Calculated properties

compound & space group & functional & volume of the conventional unit cell [Å³] & number of atoms in the cell \\
\hline
TiN & Pm-3m & r²SCAN & 69.84 & 6 \\